Simulation summary

When PtRu3Y2Si4 [P-4m2] is calculated with r2SCAN meta-GGA, the energy above the convex hull is 0.0 meV atom⁻¹, the atomisation energy per atom is 6.18 eV per atom, the total DOS at the Fermi energy is 0.35 per eV per atom, the γ_bare is 8.2 mJ/(mol K²), the ρ is 7.91 g/cm^3 and the energy of formation including the spin-orbit interaction is -1.029 eV per atom.
We ran r2SCAN meta-GGA on GaLaSi2 [P-3m1] and found that its energy above the convex hull is 94 meV atom⁻¹, its atomisation energy per atom is 4.54 eV per atom, its total DOS at the Fermi energy is 0.38 per eV per atom, its γ_bare is 3.60 mJ/(mol K²) and its ρ is 5.08 g/cm^3.
We ran r2SCAN meta-GGA on MoHfC2 [R3m] and found that its energy above the convex hull is 103 meV atom⁻¹, its atomisation energy per atom is 7.33 eV per atom, its total DOS at the Fermi energy is 0.02 per eV per atom, its γ_bare is 0.24 mJ/(mol K²), its ρ is 10.86 g/cm^3 and its energy of formation including the spin-orbit interaction is -0.528 eV per atom.
We ran r2SCAN meta-GGA on La2MoN3 [Immm] and found that its energy above the convex hull is 39 meV atom⁻¹, its atomisation energy per atom is 5.91 eV per atom, its total DOS at the Fermi energy is 0.45 per eV per atom, its γ_bare is 6.36 mJ/(mol K²) and its ρ is 7.26 g/cm^3.